Simulation summary

Crystal	Symmetry	Theory	Remark	Result
AgInC4N4	P-43m	PET-OMAD-S (machine-learned potential)	-	conventional cell volume 252.7 Å³; number of atoms in the cell 10
monoclinic Sn$_3$SiGe$_4$	Cm, #8	GFN1-xTB (tight binding)	-	conventional cell volume 429.8 Å³; number of formula units Z 2
TiMoN2	P63/mmc	r2SCAN	-	conventional cell volume (8 atoms) 77.84 Å³
monoclinic C$_{12}$H$_6$Te$_6$	C2/c, #15	r2SCAN+D3(BJ)-ATM+SOC	-	conventional cell volume 1727 Å³; number of formula units Z 4; volume per atom 17.99 Å³
rock-salt GeSe	Fm-3m	r2SCAN	doubtful: the cell's symmetry or starting geometry may have kept it from a lower structure	conventional cell volume 177.6 Å³; number of formula units Z 4; volume per atom 22.20 Å³
half-Heusler ScPtSb	-	r2SCAN	-	conventional cell volume (Z = 4) 256.3 Å³
monoclinic MnPtPdNi	P2/m, #10	MACE-MPA-0 (machine-learned potential)	-	conventional cell volume (Z = 1) 57.04 Å³; volume per atom 14.26 Å³
monoclinic TiGe$_3$O$_8$	P2/m, #10	PBEsol	-	conventional cell volume (Z = 1) 116.0 Å³; volume per atom 9.668 Å³